Calculated properties

crystal, symmetry, theory, tuned amount of Fock exchange in the short range [%], Wannier spread Ω of the orbital used for tuning [Å²]
SrCd2As2, P-3m1, an optimally tuned hybrid (PBE-based), 23.8, 4.05
alpha-GeSe, Pnma, an optimally tuned hybrid (PBE-based), 24.1, 2.92
NaBiSe2, R-3m, an optimally tuned hybrid (PBE-based), 24.6, 3.62
Ag2HgSiSe4, I-4, an optimally tuned hybrid (PBE-based), 30.9, 2.40
Ba2Y2O5, C2/m, an optimally tuned hybrid (PBE-based), 23.4, 1.79